Calculated properties

[r2SCAN with HSE06 band edges] Cu₂GaAlSe₄ (I4̄2m), antisite gallium on the aluminum sublattice (Ga_Al), in the growth limit that most favours this defect: formation energy with Fermi level at valence band top (charge 0) = -0.01 eV
[RPBE] Cu₂NiSn(110) slab (F4̄3m): adsorption energy of H by RPBE = -0.24 eV